BaPb3Ti4O12 [I4mm], temperature: 300, bands: hse06, carriers: holes, doping: 19 / phonons at Γ and the response to a field (r2SCAN) / static permittivity, as AMSET was given it 50.2 / polar phonon's effective energy 61 meV
LuHI2 [R3m], temperature: 300, carriers: holes, doping: 19 / phonons at Γ and the response to a field (r2SCAN+D4) / static permittivity, as AMSET was given it 8.0 / polar phonon's effective energy 27 meV
Ca2MgTe2I2 [R-3m], temperature: 300, carriers: holes, doping: 19 / phonons at Γ and the response to a field (r2SCAN+rVV10) / static permittivity, as AMSET was given it 9.5 / polar phonon's effective energy 29 meV
Be3PdS4 [P42/mmc], temperature: 300, bands: hse06, carriers: holes, doping: 19 / phonons at Γ and the response to a field (r2SCAN) / static permittivity, as AMSET was given it 8.4 / polar phonon's effective energy 58 meV
B1 zinc monoxide, temperature: 300, bands: hse06, carriers: electrons, doping: 19 / phonons at Γ and the response to a field (r2SCAN) / static permittivity, as AMSET was given it 24.4 / polar phonon's effective energy 67 meV
LaAlH6 [R-3], temperature: 300, bands: hse06, carriers: holes, doping: 19 / phonons at Γ and the response to a field (r2SCAN) / static permittivity, as AMSET was given it 16.2 / polar phonon's effective energy 81 meV
NaScS2 [R-3m], temperature: 300, bands: hse06, carriers: holes, doping: 19 / phonons at Γ and the response to a field (r2SCAN) / static permittivity, as AMSET was given it 14.2 / polar phonon's effective energy 44 meV
Th3Sb4 [I-43d], temperature: 600, bands: hse06, carriers: electrons, doping: 19 / phonons at Γ and the response to a field (r2SCAN) / static permittivity, as AMSET was given it 36.6 / polar phonon's effective energy 19 meV